Calculated properties

Compound; Space group; Method; Result
tetragonal CuInSiS₄; I4̄; r²SCAN; cell volume V (Z = 2) 305.2 Å³
rhombohedral AlBAs₂; R3m; MACE-MPA-0 (machine-learned potential); volume of the conventional unit cell (hexagonal axes, Z = 3) 227.5 Å³
monoclinic AgAu₃Sn; Cm; MACE-MPA-0 (machine-learned potential); unit cell volume (10 atoms) 192.6 Å³
tetragonal KNaSmTaO₅; P4/nmm; r²SCAN; "unit-cell volume 266.4 Å³; number of formula units Z 2; volume per atom 14.80 Å³"
monoclinic BiB₄N₄; P2₁/c; vdW-DF3-opt2; "cell volume 434.2 Å³; number of atoms in the cell 36"
orthorhombic Ti₇Ru₂B₂; Cmmm; r²SCAN; "volume of the unit cell 302.7 Å³; number of atoms in the cell 22; volume per atom 13.76 Å³"
hexagonal CoSe; P6₃/mmc; SevenNet-0 (machine-learned potential); "unit cell volume 58.04 Å³; number of formula units Z 2; volume per atom 14.51 Å³"
orthorhombic NbRuIrCo; Pmmm; r²SCAN; "unit-cell volume 55.01 Å³; number of formula units Z 1; volume per atom 13.75 Å³"
trigonal Ba₃InSb₂O₉; P3̄m1; r²SCAN; "volume of the unit cell (Z = 1) 219.0 Å³; volume per atom 14.60 Å³"
tetragonal LiGaO₂; P4/mmm; GGA-PBEsol; volume of the unit cell (Z = 1) 33.27 Å³
rhombohedral PbGeSi₈; R3m; GGA-PBEsol; "cell volume (hexagonal axes) 654.4 Å³; number of formula units Z 3; volume per atom 21.81 Å³"
tetragonal TaAuNi₂; I4/mmm; HSE; "unit-cell volume 109.4 Å³; number of formula units Z 2; volume per atom 13.68 Å³"
orthorhombic GeTiO₄; Cmmm; DFT-LDA; "cell volume 115.5 Å³; number of atoms in the cell 12"
orthorhombic Mg₅CdTe₃Se₃; Pmm2; HSE; "unit-cell volume 284.0 Å³; number of formula units Z 1"
orthorhombic Ca₂GeS₄; Fddd; r2SCAN+D3(BJ); "volume of the conventional unit cell 1376 Å³; number of atoms in the cell 56"
monoclinic LaPb₂TaO₆; C2/m; GGA-PBEsol; cell volume V (20 atoms) 305.1 Å³